Simulation summary

With r²SCAN, we obtain for VPt$_{7}$ in I4/mmm, no. 139 a states at the Fermi level of 1.18 per eV per atom.
Calculations on Ir$_{2}$Zn$_{5}$Ga in Immm, no. 71 with r²SCAN yield a states at the Fermi level of 0.27 per eV per atom.
With r²SCAN, we obtain for BaAu$_{5}$Ga$_{2}$ in Pnma, no. 62 a states at the Fermi level of 0.31 per eV per atom.
With r²SCAN, we obtain for Ti$_{5}$Ge$_{2}$Sb$_{2}$ in Cmce, no. 64 a states at the Fermi level of 0.56 per eV per atom.
Calculations on La$_{3}$Rh$_{8}$In in R3m, no. 160 with r²SCAN yield a states at the Fermi level of 0.95 per eV per atom.
With r²SCAN, we obtain for SrNiAgGe$_{2}$ in I$\bar{4}$m2, no. 119 a states at the Fermi level of 0.56 per eV per atom.
Calculations on Y$_{5}$Bi$_{4}$P in I4/m, no. 87 with r2SCAN+rVV10 yield a states at the Fermi level of 0.13 per eV per atom.
Calculations on VCoGa$_{5}$ in P4/mmm, no. 123 with r²SCAN yield a states at the Fermi level of 0.42 per eV per atom.